Calculated properties

Crystal; Space group; Method; Harmonic lattice specific heat at T = 298 K at the r²SCAN+U level [J/(mol K)]
Li2CrO2F; P-3m1; harmonic phonons (r2SCAN+U, with PBEsol+U's Born charges); 113.4